First-principles data

* Sc2MnInC (P4/mmm, No. 123): r2SCAN mean Bader basin volume (Sc) 11.2 Å³, mean Bader basin volume (Mn) 15.3 Å³, mean Bader basin volume (In) 31.6 Å³, mean Bader basin volume (C) 15.1 Å³